Calculated properties

According to r2SCAN+rVV10, Ba2ZrS4 in P21/m has a hole effective mass along b of 0.68 m_0, a m*h (∥ [10−1]) of 3.1 m_0 and a hole effective mass mh* at 13° to the [101] axis of 4.7 m_0.
According to r2SCAN+rVV10, LiI in P6_3/mmc has a basal-plane hole effective mass of 1.4 m_0 and a hole effective mass along c of 2.9 m_0.
According to r²SCAN, Zn3LuN3 in P6_3/mmc has a basal-plane hole effective mass of 0.60 m_0 and a hole effective mass along c of 3.3 m_0.
According to r2SCAN+U, CoLa2CaO6 in P-1 has an effective hole mass along a direction 11 degrees from the crystallographic b axis of 1.6 m_0, a hole effective mass mh* at 20° to the [01−1] axis of 4.0 m_0 and a mh* (⊥ bc plane) of 16 m_0.
At the r2SCAN+rVV10 level, BiBa2At in R-3m shows a basal-plane hole effective mass of 1.6 m_0 and a hole effective mass along c of 2.5 m_0.
According to r2SCAN+rVV10, ZrC5H5Br3 in P-1 has a hole effective mass mh* at 14° to the [111] axis of 2.1 m_0, a hole effective mass mh* at 20° to the [10−1] axis of 2.9 m_0 and a hole effective mass mh* at 13° to the [1−11] axis of 5.2 m_0.
At the r2SCAN+rVV10 level, Nb2Se9 in C2/c shows a hole effective mass at 11° from the normal to the bc plane of 2.0 m_0, an effective hole mass along a direction tilted 11° from the c axis of 6.1 m_0 and a hole effective mass along b of 7.2 m_0.
At the r2SCAN+U+rVV10 level, CsFeI3 in C2/c shows a hole effective mass along b of 1.2 m_0, a mh at 14° to [100] of 1.7 m_0 and a hole effective mass at 14° from the normal to the ab plane of 3.8 m_0.
At the r2SCAN+rVV10 level, LiIn2GaI4 in P2/m shows a hole effective mass along b of 0.20 m_0, a m*h (∥ [10−1]) of 0.26 m_0 and a m*h (∥ [101]) of 0.30 m_0.
According to r²SCAN, AlF3 in Cmcm has a hole effective mass along c of 2.6 m_0, a hole effective mass along b of 7.3 m_0 and an a-axis hole mass mh,a of 12 m_0.
According to r²SCAN, Mg2ScO5B in Pbam has an a-axis hole mass mh,a of 1.5 m_0, a hole effective mass along c of 5.2 m_0 and a hole effective mass along b of 18 m_0.
At the r²SCAN level, Ta2Sr3O8 in C2/c shows a hole effective mass mh* at 4° to the [101] axis of 3.4 m_0 and a hole effective mass mh* at 2° to the [10−1] axis of 19 m_0.
According to r2SCAN+rVV10, C16H8Br2N2 in Cc has an effective hole mass along a direction tilted 2° from the c axis of 4.7 m_0, a hole effective mass along b of 12 m_0 and a hole effective mass at 2° from the normal to the bc plane of 16 m_0.
At the r2SCAN+rVV10 level, MgAl2I8 in C2/m shows a hole effective mass along b of 0.82 m_0, a hole effective mass at 28° from the normal to the ab plane of 3.7 m_0 and a hole effective mass mh* at 4° to the [10−1] axis of 8.4 m_0.
At the r²SCAN level, CrKP2S7 in C2 shows a hole effective mass mh* at 8° to the [101] axis of 2.1 m_0, a hole effective mass mh* at 24° to the [10−1] axis of 6.1 m_0 and a hole effective mass along b of 16 m_0.
According to r2SCAN+rVV10, Ba2Ag2SbAs in P-6m2 has a basal-plane hole effective mass of 0.13 m_0 and a hole effective mass along c of 0.86 m_0.